Computed values

PBEsol gives AlCuRhTi (space group P4mm) a volume per atom of 14 Å³ per atom.
an estimate of Eu²⁺'s light (r2SCAN+U ΔSCF and a learned potential's force constants, scaled to measurement) predicts that KLiSiF6 (space group F-43m) has an estimated Eu²⁺ 5d–4f emission energy of 3.87 eV.
r2SCAN+U predicts that MnCl2 (manganous chloride) (space group Pn-3m) has a volume per atom of 27 Å³ per atom.
PBE predicts that zinc-blende germanium carbide (space group F-43m) (+3.6% strain applied along the [111] axis) has a low-frequency dielectric constant of 12.
PBEsol gives threefold F in HfO2, 2 nm on 1.07 nm of SiO2 with a dipole of +0.4 V an equivalent oxide thickness teq of 1.52 nm.
r2SCAN predicts that BHg3O3 (space group R-3) has a calculated Kane parameter Ep for the transition across the lowest direct bandgap of 1.75 eV.
PBE gives Ag3CaMn4O12 (space group Im-3) a total magnetic moment per atom of 0.5 Bohr magnetons per atom.
r2SCAN predicts that Dy2HgSn (space group Fm-3m) has a volume per atom of 26 Å³ per atom.
r2SCAN gives AsCa2 (space group R-3m) a calculated density of 2.32 g/cm3, an energy above the convex hull of competing phases of 150 meV/atom, an energy of cohesion of 3.36 eV atom⁻¹ and a D(EF) of 0.56 per eV per atom.
r2SCAN, of the electrons alone, at long wavelengths predicts that Na3VO4 (trisodium orthovanadate) (space group I-42m) has an optical index n of 1.663 and a Δn of 0.004.
PBE predicts that SmZn5 (space group P6/mmm) has a shear modulus of 42.3 GPa and an elastic modulus (E) of 107 GPa.
PBEsol predicts that Pb3ZnGe5O14 (space group C2) has a calculated density of 6.86 g/cm3.
r2SCAN predicts that BaN2Si (space group Cmce) has a heat of formation of -1.4 eV atom⁻¹.
r2SCAN+rVV10 predicts that Fr3SnBr5 (space group C2/c) has a volume per atom of 43 Å³ per atom.
PBE predicts that skutterudite rhodium triphosphide has a calculated band gap of 0.0 eV.
vdW-DF-C09 gives C2NbTi (space group P4/nmm) (periodic 2/2 multilayer) a calculated band gap of 0.0 eV.
PBE predicts that AlHo (space group Pbcm) has a bulk modulus of 66 GPa.
LDA (VWN) predicts that AlCu2Li (space group Fm-3m) (at the lattice parameters of LiAg2Al) has a near-Fermi-level density of states (DOS, window half-width ≈ 0.2 eV) of 0.313 states/eV per atom and a mean carrier speed at the Fermi energy of 10.44 10⁵ m/s.
HSEsol gives CsPbBr3 (caesium lead bromide) (space group Cmcm) a calculated direct gap Eg^dir of 4.37 eV, a calculated density of 5.03 g/cm3 and an energy above the convex hull of competing phases of 77 meV/atom. In the lab, CsPbBr3 (orthorhombic, Pnma) shows a density of 4.87 g/cm³ (300 K).
r2SCAN predicts that KS2V (space group R-3m) (remark: the magnetic order is undecided) has a total magnetic moment per atom of 0.5 Bohr magnetons per atom.
r2SCAN gives L12 LuPd3 a total magnetic moment per atom of 0.0 Bohr magnetons per atom.
rev-vdW-DF2 gives Ge2Sc2Te5 (space group P-3m1) (-2.4% strain applied along the [0001] axis) a volume per atom of 28 Å³ per atom.
r2SCAN+rVV10 gives AuSbTe (space group P3m1) a calculated density of 9.79 g/cm3, an energy of cohesion of 3.12 eV atom⁻¹ and a D(EF) of 0.37 per eV per atom.
PBE gives alpha-alane (aluminum trihydride) (under 15 GPa) an electron effective mass of 0.34 m_e.
r2SCAN predicts that Si4TaW (space group Cmmm) has a volume per atom of 14 Å³ per atom.
PBEsol with the coupling to phonons predicts that CIrY (space group P213) has a γ of 3.62 mJ/(mol K²).
r2SCAN+rVV10 predicts that K2GdF5 (space group I4mm) has a calculated density of 2.45 g/cm3, an energy above the convex hull of competing phases of 288 meV/atom and an energy of cohesion of 4.79 eV atom⁻¹.
r2SCAN predicts that B2Hf2Mo (space group P4/mbm) has a heat of formation of -0.7 eV atom⁻¹.
PBEsol gives NaSbF6 (sodium antimony hexafluoride) (space group P312) a largest e33 over all crystal orientations of 0.03 C/m2, a d33,max of 6.2 pC/N, a largest g33 over all crystal orientations of 164.8 mV m/N, a max. piezoelectric shear coefficient d_shear of 15.4 pC/N, a hydrostatic piezoelectric charge coefficient of 0.0 pC/N and a max. k_t² of 0.1 %.
PBEsol with the coupling to phonons predicts that AlHfPt2 (space group P63/mmc) has a γ of 6.95 mJ/(mol K²).
r2SCAN predicts that LiLuTe2 (space group P-3m1) has a calculated density of 6.54 g/cm3, an energy above the convex hull of competing phases of -39 meV/atom and an energy of cohesion of 4.07 eV atom⁻¹.
the RPA on formation and cohesion (on PBEsol's orbitals) gives Hg2Sr (space group Imma) a RPA atomization energy per atom of 1.25 eV atom⁻¹ and a random-phase-approximation (RPA) formation energy of -0.54 eV atom⁻¹.